First-principles data

| formula | space group | system | functional | linear specific heat coefficient γ [mJ/(mol K²)] |
|---|---|---|---|---|
| (110)-oriented TiNb2V surface | F-43m | 4.5 Å thin film | PBEsol+DMFT | 33.240 |
| HfVSn | I4/mmm | - | PBEsol+DMFT | 5.868 |